DFT results

## Ti2SiC (space group P4/mmm, no. 123)
r²SCAN results
remark: doubtful: the cell and its end members may not have kept one structure
formation energy referenced to the Fm-3m phases of TiC and TiSi: 446.5 meV atom⁻¹